Within r2SCAN+rVV10, RbK2PbCl5 (Immm, #71) is found to have an n-type DOS effective mass of 2.3 mₑ, an effective DOS N_c (T = 300 K) of 8.8e+19 cm⁻³, an E_CB2 − E_CB1 of 0.56 eV, an effective mass of holes of 0.63 mₑ, an effective hole mass for density of states calculations of 2.4 mₑ and an effective density of states at the valence band edge at 300 K of 9.3e+19 cm⁻³.
Within r2SCAN+rVV10, MoTeSe (P-6m2, #187) is found to have a compression modulus of 45 GPa.